At the SCAN level, Ge1 O8 Si1 Sn2 (Immm) shows a cell volume V of 246.5 Å³ and a number of atoms in the cell of 24.